Calculated properties

AsAu₂Ba₄P [No. 10] by HSE06 => conventional cell volume 306.4 Å³, number of formula units Z 1
Li₂Na₄RhSb₄ [No. 128] by r²SCAN+rVV10 => conventional cell volume 490.8 Å³, number of formula units Z 2
BaAs2O6 [C2] by r²SCAN+rVV10 => conventional cell volume (Z = 6) 785.2 Å³
HgLiRbTe₂ [No. 119] by r2SCAN => conventional cell volume 326.0 Å³, number of formula units Z 2
AuF₄Na [No. 140] by MS0 => conventional cell volume 330.9 Å³, number of atoms in the cell 24
CsBiMo2O8 [P-3m1] by r2SCAN => conventional cell volume 264.5 Å³, number of atoms in the cell 12
AuOs₂Sc₃ [No. 123] by HSE06 => conventional cell volume (6 atoms) 103.7 Å³
Hg₂PbS₅Zn₂ [No. 44] by revTPSS => conventional cell volume 487.8 Å³, number of formula units Z 2
K2MnReF12 [R-3m] by SevenNet-0 (machine-learned potential) => conventional cell volume (hexagonal axes) 750.2 Å³, number of formula units Z 3
MgTiIrZn [F-43m] by SevenNet-0 (machine-learned potential) => conventional cell volume (Z = 4) 249.1 Å³
SrZnOTe [P63mc] by PBEsol => conventional cell volume 183.4 Å³, number of atoms in the cell 8
Hg4Si3GeS4 [Cm] by PET-OMAD-S (machine-learned potential) => conventional cell volume 499.0 Å³, number of atoms in the cell 24
MgHfSb2 [R-3m] by PBE => conventional cell volume (hexagonal axes, Z = 3) 312.0 Å³, volume per atom 26.00 Å³
CSi [No. 194] by LDA => conventional cell volume 65.02 Å³, number of formula units Z 2
Cs₂HgPt [No. 164] by r2SCAN => conventional cell volume 163.8 Å³, number of atoms in the cell 4
Mg₃Se₂Sn₃Te₄ [No. 12] by PBEsol => conventional cell volume (24 atoms) 649.9 Å³